Cd(NH3)2Cl2 (space group C2/m) | r2SCAN+rVV10 | main component V_zz of the EFG tensor at Cd: -17.7 ×10²¹ V/m² | η_Q(Cd): 0.11 | main component V_zz of the EFG tensor at N: -5.19 ×10²¹ V/m² | η_Q(N): 0.06 | absolute value of the nuclear quadrupole coupling constant of nitrogen: 2.56 MHz | highest NQR transition frequency for N: 1.96 MHz
HgRa2O2Br2 (space group C2/m) | r2SCAN+rVV10 | main component V_zz of the EFG tensor at Br: -1.15 ×10²¹ V/m² | η_Q(Br): 0.73 | absolute value of the nuclear quadrupole coupling constant of bromine: 8.61 MHz | highest NQR transition frequency for Br: 4.68 MHz
CoTeS (space group P3m1) | r2SCAN+rVV10 | main component V_zz of the EFG tensor at Co: 2.07 ×10²¹ V/m² | η_Q(Co): 0.00 | absolute value of the nuclear quadrupole coupling constant of cobalt: 21.0 MHz | highest NQR transition frequency for Co: 4.50 MHz | main component V_zz of the EFG tensor at Te: -13.3 ×10²¹ V/m² | η_Q(Te): 0.00
Ca-Sc-Pd-Ga compound CaSc2Pd4Ga (space group R-3m) | r²SCAN | main component V_zz of the EFG tensor at Ca: 0.02 ×10²¹ V/m² | main component V_zz of the EFG tensor at Sc: 2.80 ×10²¹ V/m² | η_Q(Sc): 0.00 | absolute value of the nuclear quadrupole coupling constant of scandium: 14.9 MHz | highest NQR transition frequency for Sc: 3.19 MHz | main component V_zz of the EFG tensor at Ga: -3.22 ×10²¹ V/m²